First-principles data

Within r2SCAN with HSE06 band edges, the point defect Gd$_{Na}$ in sodium lutetium sulfide (NaLuS$_{2}$) (R-3m, no. 166) (defect formation energy minimized over growth conditions) (remark: further charges may be stable) is found to have a midgap formation energy of -1.90 eV.